DFT results

- LaGaH4F2 (I4/mmm): DFT-PBEsol volume of the conventional unit cell (16 atoms) 273.9 Å³
- La₂Mg₄PdAu (Amm2): DFT-r2SCAN volume of the conventional unit cell (Z = 2) 388.5 Å³
- ordered Hg₀.₈Zn₀.₂Se (R3m): DFT-r2SCAN volume of the conventional unit cell (hexagonal axes) 844.0 Å³, number of atoms in the cell 30
- Sc₂AsPO₈ (I4̄m2): DFT-r2SCAN volume of the conventional unit cell 266.2 Å³, number of atoms in the cell 24, volume per atom 11.09 Å³